First-principles data

Within DFT-r2SCAN, BaP8 (space group #2) is found to have a total magnetic moment per formula unit of 0.00 μB. Pt4Fe (space group #87) was studied in DFT-PBEsol, where its total magnetic moment per formula unit equals 3.77 μB.